Computed values

[WC] cubic Ca2AlTaO6 [Fm-3m, no. 225]: unit cell volume (40 atoms) = 452.6 Å³
[r2SCAN meta-GGA] tetragonal U2PtC2 [I4/mmm, no. 139]: volume of the conventional unit cell (Z = 2) = 158.7 Å³
[DFT (PBEsol)] PbSO3 [P21/m]: cell volume V = 144.5 Å³, number of formula units Z = 2
[r2SCAN meta-GGA] monoclinic AgGe2As3 [Cc, no. 9]: unit cell volume = 573.3 Å³, number of atoms in the cell = 24
[DFT (PBEsol)] monoclinic InGa4AlNAs5 [Cm, no. 8]: volume of the conventional unit cell (24 atoms) = 510.4 Å³
[r2SCAN+rVV10] orthorhombic Dy3Rh2In3 [Cmcm, no. 63]: conventional cell volume (32 atoms) = 721.6 Å³, volume per atom = 22.55 Å³
[r2SCAN meta-GGA] rhombohedral Sc4IrCo2 [R-3m, no. 166]: unit cell volume (hexagonal axes) = 363.8 Å³, number of atoms in the cell = 21, volume per atom = 17.33 Å³
[r2SCAN+D4] rhombohedral Li4BiS2Cl3 [R-3m, no. 166]: volume of the conventional unit cell (hexagonal axes) = 1130 Å³, number of atoms in the cell = 60
[DFT (PBE)] orthorhombic Cs3RbCl4 [Cmmm, no. 65]: unit-cell volume (16 atoms) = 575.0 Å³
[WC] galena (lead sulfide): unit-cell volume (Z = 4) = 208.9 Å³, volume per atom = 26.11 Å³
[DFT (PBEsol)] monoclinic Ru5Pt3 [C2/m, no. 12]: cell volume V (16 atoms) = 222.5 Å³, volume per atom = 13.91 Å³
[DFT (PBE)] magnesiochromite (magnesium chromite): unit cell volume (56 atoms) = 590.2 Å³
[r2SCAN meta-GGA] rhombohedral LaAuNiZn [R3m, no. 160]: unit cell volume (hexagonal axes, 12 atoms) = 242.7 Å³
[r2SCAN meta-GGA] rhombohedral Y8InSb3Te4 [R-3m, no. 166]: cell volume V (hexagonal axes, Z = 3) = 1435 Å³
[r2SCAN meta-GGA] triclinic GaAl3O6 [P-1, no. 2]: cell volume V = 192.0 Å³, number of atoms in the cell = 20, volume per atom = 9.600 Å³
[PET-OMat-S (machine-learned potential)] orthorhombic RuZnB4 [Pmm2, no. 25]: volume of the unit cell (6 atoms) = 55.42 Å³
[r2SCAN meta-GGA] monoclinic Sr5Cr5O14 [Cm, no. 8]: unit cell volume (48 atoms) = 600.0 Å³
[r2SCAN meta-GGA] hexagonal U2Co3Al [P63/mmc, no. 194]: volume of the conventional unit cell (12 atoms) = 175.0 Å³
[SevenNet-0 (machine-learned potential)] tetragonal Pd4Ni [I4/mmm, no. 139]: volume of the conventional unit cell (10 atoms) = 146.3 Å³
[r2SCAN meta-GGA] Ni2Al [I4/mmm]: unit-cell volume = 67.53 Å³, number of formula units Z = 2
[PBE+D3(BJ)] trigonal NbPtSSe3 [P3m1, no. 156]: cell volume V = 122.4 Å³, number of atoms in the cell = 6
[r2SCAN meta-GGA] tetragonal SrAgZnSi2 [I-4m2, no. 119]: unit cell volume (10 atoms) = 195.6 Å³, volume per atom = 19.56 Å³
[r2SCAN meta-GGA] monoclinic Cu2CaSiS3Se [Cm, no. 8]: unit cell volume (Z = 2) = 325.8 Å³, volume per atom = 20.36 Å³
[PET-OMAD-S (machine-learned potential)] trigonal BaGaBi [P3m1, no. 156]: unit-cell volume = 98.22 Å³, number of atoms in the cell = 3, volume per atom = 32.74 Å³
[r2SCAN meta-GGA] orthorhombic Y7Rh2S2 [Imm2, no. 44]: cell volume V (22 atoms) = 530.2 Å³, volume per atom = 24.10 Å³
[PBE+U] hexagonal NaFeP3O9 [P-6c2, no. 188]: cell volume V (28 atoms) = 368.8 Å³
[r2SCAN+rVV10] monoclinic HgTe6 [C2, no. 5]: conventional cell volume = 466.9 Å³, number of atoms in the cell = 14
[r2SCAN meta-GGA] trigonal Ba5Sr2Ca2 [P-3m1, no. 164]: cell volume = 513.0 Å³, number of formula units Z = 1
[TM] zinc-blende cobalt mononitride: volume of the unit cell = 75.29 Å³, number of atoms in the cell = 8, volume per atom = 9.411 Å³
[HSE06 hybrid DFT] hexagonal TaZrCN [P63mc, no. 186]: conventional cell volume = 93.75 Å³, number of atoms in the cell = 8
[DFT (PBEsol)] Ga2NSb [P3m1]: cell volume V (4 atoms) = 74.33 Å³
[CHGNet 0.3.0 (machine-learned potential)] orthorhombic Ta5NbC6 [Pmmm, no. 47]: unit-cell volume (12 atoms) = 135.5 Å³, volume per atom = 11.29 Å³